Calculated properties

| Crystal | Symmetry | Method | Absorption edge at α = 10 μm⁻¹ [eV] | Reflectance at 589 nm [%] | Index of refraction at 589 nm | Optical extinction coefficient at a wavelength of 589 nm | Index of refraction at 193 nm | Optical extinction coefficient at a wavelength of 193 nm |
|---|---|---|---|---|---|---|---|---|
| tetragonal Zn3Se2Te | I-4m2 | HSE06 | 3.551 | 21.05 | 2.695 | 0.015 | 2.538 | 2.530 |
| rhombohedral CaSr2AsPO8 | R3m | r2SCAN | 6.488 | 8.062 | 1.793 | 0.000 | 2.253 | 0.138 |